Computed values

[r²SCAN] ZrAuZnSn (Pmmm): states at the Fermi level per eV per atom of its element (Zr 4d) = 0.85, states at the Fermi level per eV per atom of its element (Au 5d) = 0.084, states at the Fermi level per eV per atom of its element (Zn 3d) = 0.008, states at the Fermi level per eV per atom of its element (Sn 5s) = 0.006, states at the Fermi level per eV per atom of its element (Sn 5p) = 0.12
[r²SCAN] MgAg2Ga (P4/mmm, No. 123): unscreened plasma energy of free electrons = 8.45 eV, least unscreened plasma energy over polarisations = 8.16 eV, lowest plasmon = 10.19 eV, plasmonic quality −ε1/ε2 at 633 nm = 2.0, sunlight absorbed by an opaque piece = 18 %, daylight through a 10 nm film = 34 %
[r²SCAN] MgRuSi (Pnma, No. 62): absorption of a small sphere in water (400 to 700 nm) = 17 μm²/μm³, absorption of a small sphere in water (700 to 1350 nm) = 4.9 μm²/μm³
[WC] Sr3Zn8Ga3 (C2/m, No. 12), neutral B_i, relative to the pure elements, supercell of 28 atoms (remark: doubtful: it includes the strain energy of another functional's geometry): formation energy = 0.08 eV
[r²SCAN] RuIr2 (P-3m1): elastic constant (C11) = 726 GPa, elastic constant (C12) = 208 GPa, elastic constant (C13) = 170 GPa, elastic constant (C33) = 742 GPa, elastic constant (C44) = 214 GPa, elastic constant (C14) = -43.7 GPa
[LDA] AuGaS2 (I-42d, No. 122) (remark: without LO-TO splitting): highest zone-center phonon frequency = 368 cm-1
[r2SCAN + SOC] GeSb2Te4 (R3m, No. 160), electrons in the conduction band (remark: The undoped crystal's own electrons and holes change the coefficient by 10 μV/K or more up to 10¹⁹ per cm³ at 300 K, up to 10²⁰ at 600 K and up to 10²⁰ at 900 K, and the second set's often at heavier doping and lower temperature too. Those values, of which some even have their sign reversed, hang on the overlap, and on giving electrons and holes the same relaxation time. r2SCAN can close a real gap. HSE06 gives these bands no gap): highest power factor over relaxation time (with a coefficient of at least 100 microvolt per K, 600 K) = 47 ×10¹⁰ W/(m K² s)
[GGA-PBEsol] BaY3Ru (P6_3/mmc, No. 194), neutral V_Y, relative to the pure elements, supercell of 30 atoms: formation energy = 2.30 eV